First-principles data

| compound | space group | theory | remark | result |
|---|---|---|---|---|
| Lu6In2S7O5 | P1 | MACE-MPA-0 (machine-learned potential) | - | volume of the unit cell (Z = 1) 398.0 Å³ |
| Na3LuSnO5 | C2/m | r²SCAN | - | volume of the unit cell (Z = 4) 499.2 Å³; volume per atom 12.48 Å³ |
| Y2Tc2O7 | Fd-3m | r²SCAN | - | volume of the unit cell (Z = 8) 1067 Å³ |
| SrAl2As2O7 | R-3 | r²SCAN | - | volume of the unit cell (hexagonal axes) 551.5 Å³; number of atoms in the cell 36 |
| RbBiS2 | R3m | PET-OMat-S+D3(BJ) (machine-learned potential) | - | volume of the unit cell (hexagonal axes, Z = 3) 339.4 Å³ |
| CdCN2 | R-3m | r²SCAN | - | volume of the unit cell (hexagonal axes) 159.8 Å³; number of atoms in the cell 12; volume per atom 13.32 Å³ |
| Sc3Sb2Te | P-3m1 | DFT-LDA | - | volume of the unit cell 142.8 Å³; number of formula units Z 1 |
| CaIrPd | Imma | PET-OMat-S (machine-learned potential) | - | volume of the unit cell (Z = 4) 223.2 Å³ |
| In2PS | Amm2 | r²SCAN | - | volume of the unit cell 445.4 Å³; number of atoms in the cell 16 |
| Sc2ZrTiCu8 | I4/mmm | HSEsol | - | volume of the unit cell 344.6 Å³; number of atoms in the cell 24 |
| VPd3Au2 | Cmmm | HSE | not the ground state; doubtful | volume of the unit cell (Z = 2) 191.6 Å³ |
| YGaS3 | Pnma | GGA-PBEsol | - | volume of the unit cell (20 atoms) 385.0 Å³ |